Within r2SCAN+U, Ni2FeF7 (P21/c) is found to have a total magnetic moment per formula unit of 0.00 μB.
tetragonal H4HfV2 (No. 88) was studied in GGA-PBE, where its total magnetic moment per formula unit equals 0.00 μB.
Within r²SCAN, Ni2NbBO6 (Pnma) is found to have a total magnetic moment per formula unit of 0.00 μB.
Within r2SCAN+U+rVV10, monoclinic Cl7MoRe (No. 13) is found to have a total magnetic moment per formula unit of 0.00 μB.
tetragonal Al2Mn3Nb (No. 123) was studied in rMS-RPBEl (remark: another spin order may be lower), where its total magnetic moment per formula unit equals 5.55 μB.
Within r2SCAN+U, monoclinic O3Rb2V (No. 11) (remark: the magnetic order is undecided) is found to have a total magnetic moment per formula unit of 1.00 μB.
Within r²SCAN, PbSb2F12 (P-3) is found to have a total magnetic moment per formula unit of 0.00 μB.
triclinic Al5AsO10 (No. 2) was studied in r²SCAN, where its total magnetic moment per formula unit equals 0.00 μB.
1T-titanium diselenide was studied in r2SCAN+D4, where its total magnetic moment per formula unit equals 0.00 μB.
Within r²SCAN, monoclinic O6Sr2TaZr (No. 14) is found to have a total magnetic moment per formula unit of 0.00 μB.
Within r2SCAN+rVV10, orthorhombic magnesium hydroxyfluoride (Mg(OH)F) (No. 62) is found to have a total magnetic moment per formula unit of 0.00 μB.
Within GGA-PBE, tetragonal Bi9HfV4 (No. 85) is found to have a total magnetic moment per formula unit of 0.00 μB.
orthorhombic FeK2O3 (No. 60) was studied in r2SCAN+U, where its total magnetic moment per formula unit equals 0.00 μB.
Within r²SCAN, monoclinic Co10CuPd (No. 8) (remark: another spin order may be lower) is found to have a total magnetic moment per formula unit of 18.09 μB.
Ni2Zn3Ge (Fd-3m) was studied in revTPSS, where its total magnetic moment per formula unit equals 0.00 μB.
Within DFT-LDA, Fe3Ge (Pm-3m) is found to have a total magnetic moment per formula unit of 5.78 μB.
Within r²SCAN, tetragonal Al2NiTi (No. 139) (remark: another spin order may be lower) is found to have a total magnetic moment per formula unit of 1.97 μB.
Hg3(BO3)2 (R-3c) was studied in r2SCAN+rVV10, where its total magnetic moment per formula unit equals 0.00 μB.
HfVZr3S10 (P3m1) was studied in PBE0-1/3 (remark: another spin order may be lower), where its total magnetic moment per formula unit equals 1.00 μB.
Rb4As2S5 (Cc) was studied in r2SCANh, where its total magnetic moment per formula unit equals 0.00 μB.
Within r²SCAN, hexagonal CoLuSi (No. 186) is found to have a total magnetic moment per formula unit of 0.00 μB.
Within r2SCAN+rVV10, rhombohedral Se8Sn4Tl (No. 166) is found to have a total magnetic moment per formula unit of 0.00 μB.
Within HSE, Fe5Co6Si (Immm) is found to have a total magnetic moment per formula unit of 25.96 μB.
Zr3PtB3 (C2/m) was studied in r²SCAN, where its total magnetic moment per formula unit equals 0.00 μB.